DFT results

Task: estimate the r2SCAN+rVV10 result for Pb2SnS3 (space group Amm2) (-0.5% uniaxial strain along [001]) (remark: doubtful).
Answer: hole mass (harmonic mean over directions) 0.253 m_e

Task: estimate the r2SCAN+rVV10 with HSE06 band edges result for an In atom occupying a Cd lattice site (InCd) in defect chalcopyrite CdAl2Te4 (space group I-4) (in the growth that favours it most).
Answer: formation energy with Fermi level at valence band top (charge +1) -1.11 eV, formation energy with Fermi level at valence band top (charge 0) 0.74 eV and formation energy with Fermi level at valence band top (charge -1) 2.69 eV

Q: What does r2SCAN+rVV10 give for NiAl(110)/Ta2C(0001)?
A: The work of separation is 4.43 J/m², the work of adhesion (at most twice the metal's surface energy) is 4.00 J/m², the contact angle is 0 degrees and the spacing is 2.15 Å.

Task: estimate the r2SCAN result for B1 NpAs.
Answer: theoretical band gap with spin-orbit coupling 0.00 eV